Cu3MnSe2S2 (space group Cmm2) was studied in DFT-r2SCAN, where its constant-volume heat capacity at 50 K equals 57.6 J/(mol K), its constant-volume heat capacity at 100 K equals 118.4 J/(mol K), its constant-volume heat capacity at 200 K equals 168.8 J/(mol K), its constant-volume heat capacity at 298 K equals 184.0 J/(mol K), its constant-volume heat capacity at 600 K equals 195.2 J/(mol K) and its constant-volume heat capacity at 1000 K equals 198.4 J/(mol K).
Zr2RuAu (space group #123) was studied in DFT-r2SCAN, where its energy above the ground-state hull equals 79 meV per atom, its cohesive energy equals 5.86 eV/atom, its Fermi-level density of states equals 0.77 per eV per atom, its unrenormalized Sommerfeld coefficient γ0 equals 7.24 mJ/(mol K²), its mass density equals 10.69 g cm⁻³ and its E_form (SOC) equals -0.598 eV/atom.
Within PBEsol+DMFT, Ti4NbMoNi2 (space group #123) is found to have an electronic specific heat coefficient of 23.936 mJ/(mol K²).
Within DFT-r2SCAN, Ag12GaAl3 (space group #123) is found to have an energy above the ground-state hull of 49 meV per atom, a cohesive energy of 3.01 eV/atom, a Fermi-level density of states of 0.28 per eV per atom, an unrenormalized Sommerfeld coefficient γ0 of 10.7 mJ/(mol K²) and a mass density of 8.97 g cm⁻³.
Within DFT-r2SCAN, Y2Pd3ZnAl4 (space group P-4m2) is found to have an energy above the ground-state hull of 58 meV per atom, a cohesive energy of 4.42 eV/atom, a Fermi-level density of states of 0.62 per eV per atom, an unrenormalized Sommerfeld coefficient γ0 of 14.5 mJ/(mol K²) and a mass density of 6.04 g cm⁻³.
Within PBEsol+DMFT, LaCoAs (space group I41md) is found to have an electronic specific heat coefficient of 13.689 mJ/(mol K²).
Ag2RhSiSe5 (space group #11) was studied in PET-MAD, harmonic, on a structure that the potential relaxed and DFT didn't, where its upper-to-lower edge frequency ratio of the lowest phonon band gap (machine-learning potential, 1 if no gap) equals 1.07, its ZPE (MLIP) equals 29.5 meV per atom and its vibrational entropy at 298 K by a learned potential equals 351.9 J/(mol K).
Within PBEsol+DMFT, HfTiV2Si4 (space group #47) is found to have an electronic specific heat coefficient of 16.040 mJ/(mol K²).
EuZn2Ge2 (space group #129) was studied in DFT-r2SCAN, where its vibrational entropy S_vib at T = 50 K equals 28.0 J/(mol K), its vibrational entropy S_vib at T = 100 K equals 78.5 J/(mol K), its vibrational entropy S_vib at T = 200 K equals 151.5 J/(mol K), its vibrational entropy S_vib at T = 298 K equals 198.5 J/(mol K), its vibrational entropy S_vib at T = 600 K equals 284.0 J/(mol K) and its vibrational entropy S_vib at T = 1000 K equals 347.5 J/(mol K).
Within r²SCAN+rVV10, LaY2ScSe6 (space group R3) is found to have a constant-volume heat capacity at 50 K of 97 J/(mol K), a constant-volume heat capacity at 100 K of 181 J/(mol K), a constant-volume heat capacity at 200 K of 228 J/(mol K), a constant-volume heat capacity at 298 K of 239 J/(mol K), a constant-volume heat capacity at 600 K of 247 J/(mol K) and a constant-volume heat capacity at 1000 K of 249 J/(mol K).
Within r²SCAN+rVV10, CrPSeS3 (space group #12) is found to have a constant-volume heat capacity at 50 K of 25.8 J/(mol K), a constant-volume heat capacity at 100 K of 66.6 J/(mol K), a constant-volume heat capacity at 200 K of 111.0 J/(mol K), a constant-volume heat capacity at 298 K of 128.4 J/(mol K), a constant-volume heat capacity at 600 K of 143.4 J/(mol K) and a constant-volume heat capacity at 1000 K of 147.6 J/(mol K).
Within first-order quasi-harmonic phonons in HSE06 (with r²SCAN's k-mesh correction), MgAl2GeN4 (space group I-42m) is found to have a HSE06 bulk modulus (Reuss average) at 300 K of 185.8 GPa, an average linear CTE (300–1000 K, HSE06) of 5.2 ppm/°C, an αL (directional avg., 300 K, HSE06) of 3.4 ppm/°C, a Grüneisen γ (300 K, HSE06) of 0.79, a HSE06 isobaric heat capacity at 300 K of 128.0 J/(mol K) and a thermal pressure coefficient γV at 300 K calculated with HSE06 of 1.89 MPa/K.